First-principles data

Task: estimate the r2SCAN result for SrGeN<sub>2</sub> in C2/c.
Answer: convex hull distance ΔE<sub>hull</sub> 0.0 meV atom⁻¹, cohesive energy E<sub>c</sub> 4.55 eV/atom and ρ 5.53 g/cm^3

Q: What does r2SCAN+rVV10 give for Nd<sub>2</sub>BiO<sub>2</sub> in Cmce?
A: The formation energy is -2.9 eV/atom.

Task: estimate the r2SCAN on a learned potential's paths result for S vacancy migration in shandite Rh<sub>3</sub>Sn<sub>2</sub>S<sub>2</sub> (path: the easiest).
Answer: activation energy for migration 1.87 eV

Task: estimate the r2SCAN result for YRh4Bi in F-43m.
Answer: average volume of yttrium atoms by Bader partitioning 14.1 Å^3, average volume of rhodium atoms by Bader partitioning 17.4 Å^3 and average volume of bismuth atoms by Bader partitioning 21.7 Å^3

Q: What does r2SCAN+U give for beta-NaTiP<sub>2</sub>O<sub>7</sub>?
A: The Pugh's ratio B/G is 1.85, the P-wave velocity V<sub>P</sub> is 6.21 km s⁻¹, the transverse speed of sound is 3.48 km s⁻¹, the average speed of sound is 3.87 km s⁻¹, the Debye temperature θ<sub>D</sub> is 498 K and the minimum lattice thermal conductivity κ<sub>min</sub> is 1.4 W/(m·K).

Q: What does HSE06 give for the Sn<sub>Zn</sub>–Al<sub>Zn</sub> pair in zincite (ZnO)?
A: The pairing energy (energy cost of separating the pair) for Fermi energy at the valence band edge is -0.78 eV, the pairing energy (energy cost of separating the pair) for Fermi energy at mid-gap is -0.78 eV, the pairing energy (energy cost of separating the pair) for Fermi energy at the conduction band edge is 0.05 eV and the pairing energy (energy cost of separating the pair) for neutral pair from neutral constituents is 0.05 eV.

Q: What does r2SCAN shifted to the HSE06 gap give for Tb2GeNbN5 in Cmc21 (remark: 4f levels left out)?
A: The calculated absorption onset relative to the band gap is 0.46 eV, the lowest photon energy with direct absorption coefficient α<sub>dir</sub> ≥ 10 μm⁻¹ is 2.38 eV, the α at 589 nm (direct transitions only) is 7.1 per μm and the ideal PCE at 0.5 μm absorber thickness (direct transitions only) is 21.1 %.

Q: What does r2SCAN+rVV10 give for Pt8Te in P-3m1?
A: The formation energy is 0.1 eV/atom.

Q: What does r2SCAN+D4 give for TaSe<sub>3</sub> in P2<sub>1</sub>/m?
A: The elongation of the equilibrium crystal shape is 3.1, the degree of flatness of the equilibrium particle shape is 1.67, the fractional area of the dominant set of symmetry-equivalent faces on the Wulff polyhedron is 40 %, the mean surface energy of the equilibrium morphology is 0.27 J m⁻², the E<sub>form</sub> (5 nm NP) is -0.700 eV/atom and the sphericity of the Wulff shape is 0.72.

Q: What does r2SCAN+U give for RbNiVO4 in R-3?
A: The splitting between the top valence band and the next same-spin band is 0.22 eV.

Q: What does HSE06 give for Zr2PdAu3Al2 in P3m1?
A: The electronic density of states near the Fermi level (within about 0.2 eV) is 0.344 states/eV per atom.

Task: estimate the rev-vdW-DF2 result for orthorhombic GeS.
Answer: calculated energy gap 1.1 eV
In the lab, GeS (Pnma) shows a band gap of 1.7 eV (approximate value).

Q: What does r2SCAN+rVV10 give for Ba<sub>5</sub>P<sub>3</sub>H in P6<sub>3</sub>/mcm?
A: The electric field gradient V<sub>zz</sub> at P is 2.79 ×10²¹ V/m², the asymmetry parameter of the electric field gradient at P is 0.15, the electric field gradient V<sub>zz</sub> at H is 0.038 ×10²¹ V/m², the asymmetry parameter of the electric field gradient at H is 0.00, the H quadrupolar coupling magnitude is 0.0026 MHz and the position of the highest-frequency peak in the hydrogen NQR spectrum is 0.0019 MHz.

Task: estimate the r2SCAN result for Sr<sub>2</sub>AlH<sub>7</sub> in C2/c.
Answer: electron density-of-states effective mass 1.7 m₀, effective density of states in the conduction band at 300 K 5.6e+19 cm⁻³, CB1–CB2 separation 0.25 eV, valence-band hole effective mass 1.6 m₀, density-of-states mass m<sub>d</sub>* for holes 2.4 m₀ and effective density of states in the valence band at 300 K 9.4e+19 cm⁻³

Q: What does r2SCAN+rVV10 shifted to the HSE06 gap give for RbBr2F in P4/mmm?
A: The calculated absorption onset relative to the band gap is 1.26 eV, the lowest photon energy with direct absorption coefficient α<sub>dir</sub> ≥ 10 μm⁻¹ is 4.08 eV and the α at 589 nm (direct transitions only) is 0.00 per μm.

Q: What does r2SCAN give for TiBe12 in I4/mmm?
A: The rms vibrational amplitude of titanium along a single axis at T = 0 K is 0.038 Å and the rms vibrational amplitude of beryllium along a single axis at T = 0 K is 0.063 Å.